Computed values

Compound & Symmetry & Case & Functional & Remark & Result \\
\hline
AlFe3Sc2 & P63/mmc, hexagonal & (21-30)-oriented surface & r2SCAN & - & E_vac − EF 3.65 eV \\
Ba4CaO6Sr & C2/m, monoclinic & - & rigid-ion Morse (force field) & doubtful: the cell and its end members may not have kept one structure & mixing energy relative to Ba2SrO3 and Ba2CaO3 in the Immm structure 1.538 meV per atom \\
AgCdCuSe4Si & I-4, tetragonal & vacancy on the Cu sublattice, Δμ at the growth limit of lowest defect ΔHf & r²SCAN with HSE06 band edges & - & ΔEf(q = 0) with the Fermi energy at the VBM 0.80 eV; ΔEf(q = -1) with the Fermi energy at the VBM 0.87 eV \\
AlBaGaTe4 & P4/nbm, tetragonal & vacancy on the Te sublattice, Δμ at the growth limit of lowest defect ΔHf & r²SCAN+rVV10 with HSE06 band edges & further charges may be stable & ΔEf(q = +2) with the Fermi energy at the VBM 0.51 eV; ΔEf(q = +1) with the Fermi energy at the VBM 1.12 eV; ΔEf(q = 0) with the Fermi energy at the VBM 1.91 eV \\
CrF6MgRb & Imma, orthorhombic & - & r²SCAN+U shifted to the HSE06 gap & - & refractive index in the long-wavelength limit 1.44; optical permittivity ε_opt 2.06; real part of the complex refractive index at 589 nm 1.44; long-wavelength Δn 0.009; optical birefringence at 589 nm 0.009; Abbe no. 77 \\
C24H28Ni2 & P-1, triclinic & - & r²SCAN+rVV10 & - & separation of the two highest valence bands in the VBM spin channel 0.71 eV \\
Ba0.5Pb0.5SnO3/LaGa0.25Y0.75O3 (substrate: Ba0.5Pb0.5SnO3(001)) & - & - & a dielectric-dependent hybrid + SOC & - & valence band step from LaGa0.25Y0.75O3 to Ba0.5Pb0.5SnO3 0.053 eV; calculated bandgap of Ba0.5Pb0.5SnO3 3.025 eV; calculated bandgap of LaGa0.25Y0.75O3 6.381 eV \\
pyrite-type PdS2 & - & - & r2SCAN & - & per-atom electron population of the occupied Pd(4d) states 9.0; DOS-weighted average of E − EF over occupied Pd 4d states -3.29 eV; per-atom electron population of the occupied S(3p) states 4.2; DOS-weighted average of E − EF over occupied S 3p states -5.10 eV \\